* hexagonal Er$_{3}$CuSnS$_{7}$ (space group P6$_{3}$), sulfur vacancy, site 6c at 0.08 0.56 0.25: r2SCAN with HSE06 band edges (remark: further charges may be stable) ZPL energy for electron capture by the +2 charge state 1.46 eV, classical nonradiative multiphonon (NMP) barrier for electron capture in charge state +2 0.01 eV